Calculated properties

compound; symmetry; method; result
NaAlPH; No. 36; r²SCAN; unit-cell volume (Z = 4) 275.5 Å³
Zr4GaSiC2; P-6m2; GGA-PBEsol; "unit-cell volume 129.7 Å³; number of atoms in the cell 8"
rock-salt SnSe; Fm-3m; r2SCAN+rVV10; "unit-cell volume (8 atoms) 214.1 Å³; volume per atom 26.76 Å³"
La3PI3; No. 162; r2SCAN+rVV10; "unit-cell volume 522.6 Å³; number of formula units Z 2"
Lu2NCl2; No. 164; r2SCAN+rVV10; "unit-cell volume 94.10 Å³; number of atoms in the cell 5; volume per atom 18.82 Å³"
Cs2PtI6; Fm-3m; MACE-MPA-0+D3(BJ) (machine-learned potential); unit-cell volume (Z = 4) 1500 Å³
3R-NbSe2; -; HSE06+D3(BJ); "unit-cell volume (hexagonal axes) 181.9 Å³; number of atoms in the cell 9; volume per atom 20.21 Å³"
SnGeO4; Cmmm; GGA-PBEsol; "unit-cell volume 129.5 Å³; number of formula units Z 2"
CoAlVO5; No. 15; r2SCAN+U; unit-cell volume (Z = 4) 358.4 Å³
LiBa2CaLaSi2N6; No. 9; r2SCANh; unit-cell volume (Z = 4) 779.0 Å³
Ti5WZn2; I4/mmm; r²SCAN; "unit-cell volume (16 atoms) 255.5 Å³; volume per atom 15.97 Å³"
Au2SnGeAs2; P1; GGA-PBEsol; "unit-cell volume 136.9 Å³; number of formula units Z 1"
Li4BaCd; No. 166; r2SCAN+rVV10; "unit-cell volume (hexagonal axes) 1016 Å³; number of atoms in the cell 36"
Na3Os4O12; No. 204; r²SCAN; "unit-cell volume 431.7 Å³; number of atoms in the cell 38; volume per atom 11.36 Å³"
Na4TeO5; No. 79; r²SCAN; "unit-cell volume 252.8 Å³; number of formula units Z 2"
TiMoRu3Ir3; P4mm; rVV10; "unit-cell volume 119.1 Å³; number of atoms in the cell 8"
Na2HgSnS4; No. 82; r²SCAN; "unit-cell volume 431.5 Å³; number of formula units Z 2"
Mg6Zn2Se5STe2; No. 42; GGA-PBEsol; "unit-cell volume 1679 Å³; number of formula units Z 4"
Na3YBr6; P21/c; r2SCAN+rVV10; unit-cell volume (20 atoms) 573.2 Å³
TiGeSi; Fdd2; PET-OMAD-S (machine-learned potential); "unit-cell volume 350.9 Å³; number of formula units Z 8"
Sc4GeS2; Cmcm; r²SCAN; "unit-cell volume 543.8 Å³; number of atoms in the cell 28"
LuInCu2Te4; P2/m; GGA-PBEsol; unit-cell volume (8 atoms) 210.7 Å³
CaCu5-type LaNi5; -; HSE06+D3; unit-cell volume (6 atoms) 81.66 Å³
SrAg2GeO4; No. 23; SevenNet-0 (machine-learned potential); "unit-cell volume 244.0 Å³; number of atoms in the cell 16"
TaAsTe; Immm; r2SCAN+rVV10; "unit-cell volume (12 atoms) 251.0 Å³; volume per atom 20.92 Å³"
Ca5Rh2Sb; I4/mcm; r²SCAN; unit-cell volume (Z = 4) 861.8 Å³
Mn3AgAl4; No. 47; GGA-PBEsol; "unit-cell volume 105.1 Å³; number of atoms in the cell 8; volume per atom 13.14 Å³"
Ca2YGa4; No. 71; r²SCAN; "unit-cell volume 332.9 Å³; number of atoms in the cell 14; volume per atom 23.78 Å³"
GaAl2N3; P3m1; GGA-PBEsol; "unit-cell volume 64.75 Å³; number of formula units Z 1"
InBNSb; No. 160; PBE+D3(BJ); unit-cell volume (hexagonal axes, 12 atoms) 209.8 Å³
La8Pd4O21; P63cm; r²SCAN; "unit-cell volume 916.7 Å³; number of atoms in the cell 66; volume per atom 13.89 Å³"
Cd5MgS6; No. 8; PET-OMat-S (machine-learned potential); "unit-cell volume 614.7 Å³; number of atoms in the cell 24"